Simulation summary

Calculations on MgW2MoN6 [R3m] with DFT (PBEsol) yield a density of 10.04 g/cm³ and an energy above competing phases of 2 meV/atom.
With r2SCAN meta-GGA, we obtain for Ba2LuHfHO5 [P4/mmm] a density of 7.84 g/cm³, an energy above competing phases of 25 meV/atom and a cohesive energy of 6.28 eV/atom.
Calculations on amorphous Si71P29 oxide with r²SCAN+rVV10 (remark: a learned potential made the glass) yield a density of 2.34 g/cm³.
With r²SCAN+rVV10, we obtain for Sc2SbTe5 [P2/m] a density of 5.47 g/cm³, an energy above competing phases of 78 meV/atom and a cohesive energy of 3.83 eV/atom.
Calculations on HfW2O6 [P21/c] with r2SCAN meta-GGA yield a density of 10.32 g/cm³, an energy above competing phases of 21 meV/atom, a cohesive energy of 7.02 eV/atom and a states at Fermi level of 0.09 per eV per atom.
Calculations on Sc2MoO6 [C2/c] (no spin) with r2SCAN meta-GGA yield a density of 4.68 g/cm³ and a cohesive energy of 6.49 eV/atom.
With r²SCAN+rVV10, we obtain for HfNi4As4 [Pm] a density of 8.84 g/cm³, an energy above competing phases of 125 meV/atom, a cohesive energy of 4.69 eV/atom and a states at Fermi level of 0.49 per eV per atom.
Calculations on LiCu3 [I4/mmm] with r2SCAN meta-GGA yield a density of 7.10 g/cm³, an energy above competing phases of 25 meV/atom, a cohesive energy of 3.32 eV/atom and a states at Fermi level of 0.29 per eV per atom.
With r2SCAN meta-GGA, we obtain for YAgMgF6 [P42nm] a density of 4.24 g/cm³.
With r²SCAN+rVV10, we obtain for Al2TeS5 [P1] a density of 2.90 g/cm³, an energy above competing phases of 48 meV/atom and a cohesive energy of 3.91 eV/atom.
Calculations on PdGaF7 [Imma] with r²SCAN+rVV10 yield a density of 4.39 g/cm³, an energy above competing phases of 63 meV/atom and a cohesive energy of 3.54 eV/atom.
With r²SCAN+rVV10, we obtain for Sn2Si15 [P2221] a density of 2.95 g/cm³ and a cohesive energy of 4.61 eV/atom.
With r²SCAN+rVV10, we obtain for Sc2Si3 [Pmmn] (no spin) a density of 3.38 g/cm³, a cohesive energy of 5.23 eV/atom and a states at Fermi level of 0.529 per eV per atom.
Calculations on amorphous As29Ge15Se56 with r²SCAN+rVV10 (remark: a learned potential made the glass) yield a density of 4.283 g/cm³, a Young's modulus of 15.682 GPa, a mean coordination of 2.593, a mean bond length of 2.416 Å and a formation energy of -0.101 eV/atom.
With r2SCAN meta-GGA, we obtain for Ti2Pt9Sb [P4/mmm] a density of 17.5 g/cm³.
With r2SCAN meta-GGA, we obtain for Ti3Co [Cmcm] a density of 5.48 g/cm³.